At the LDA level, intermetallic Rh₄Pt₂Be₅ (I4mm) shows a magnetic moment per formula unit of 0.00 μB.